DFT results

At the PBE+D3(BJ) level, ZnSiN$_{2}$ (P3m1) (-2% (0001) biaxial strain) shows an electron band mass of 0.31 m_e.
According to DFT (PBE), ordered Mg$_{0.5}$Zn$_{0.5}$F$_{2}$ (I4$_{1}$md) has an electron band mass of 0.50 m_e.
According to DFT (PBEsol), 2H-ScCuO$_{2}$ (P6$_{3}$/mmc) has an electron band mass of 1.01 m_e.
According to DFT (PBEsol), cristobalite-type BPO$_{4}$ (I$\bar{4}$) (under 3 GPa pressure) has an electron band mass of 0.57 m_e.
At the DFT (PBE) level, TiRuAl$_{2}$ (F$\bar{4}$3m) shows an electron band mass of 0.41 m_e.
According to rSCAN, Li$_{2}$CN$_{2}$ (I4/mmm) (under 3 GPa pressure) has an electron band mass of 0.70 m_e.
According to DFT (r2SCAN), AgP2 (P21/c) has an electron band mass of 0.52 m_e.
According to DFT (PBEsol), MgGeN$_{2}$ (R$\bar{3}$m) has an electron band mass of 0.39 m_e.
According to DFT (LDA), B$_{2}$NP (P3m1) (+1.5% equibiaxial strain in (0001), other strain components zero) has an electron band mass of 0.41 m_e.
At the DFT (r2SCAN) level, Th$_{2}$PON (P3m1) shows an electron band mass of 1.17 m_e.
At the r²SCAN+rVV10 level, Ba$_{3}$N$_{2}$H$_{4}$ (R$\bar{3}$m) shows an electron band mass of 0.99 m_e.
At the DFT (PBE) level, PbTiO$_{3}$ (P4mm) (under 4 GPa pressure) (remark: doubtful) shows an electron band mass of 0.79 m_e.
At the DFT (PBEsol) level, ordered PbCdS$_{1.75}$Se$_{0.25}$ (Cm) shows an electron band mass of 0.70 m_e.
According to DFT (r2SCAN), LiPbAs (P63mc) has an electron band mass of 0.33 m_e.
At the DFT (PBE) level, GaInBN$_{3}$ (P3m1) shows an electron band mass of 0.16 m_e.
According to DFT (LDA), w-BN has an electron band mass of 0.41 m_e.
According to revTPSS, Nb2Fe2SbAs (P-4m2) has an electron band mass of 0.28 m_e.
At the DFT (LDA) level, AsBrCa₂ (R-3m, #166) shows an electron band mass of 0.40 m_e.
According to DFT (LDA), Al$_{2}$BP$_{3}$ (I$\bar{4}$m2) (+1% [100] uniaxial strain, lateral dimensions fixed) has an electron band mass of 0.33 m_e.
At the DFT (r2SCAN) level, ZnAl$_{2}$GeO$_{6}$ (R3) shows an electron band mass of 0.36 m_e.
According to revPBE, PbCdSe$_{2}$ (R$\bar{3}$m) has an electron band mass of 0.20 m_e.
According to GFN1-xTB (tight binding), InB$_{3}$N$_{4}$ (P$\bar{4}$3m) (+1.5% (001) biaxial strain) (remark: doubtful) has an electron band mass of 0.65 m_e.
At the BLYP level, La$_{2}$O$_{2}$Se (P$\bar{3}$m1) (remark: doubtful) shows an electron band mass of 0.91 m_e.
At the r²SCAN+rVV10 level, CaCdI$_{4}$ (P2/m) shows an electron band mass of 0.65 m_e.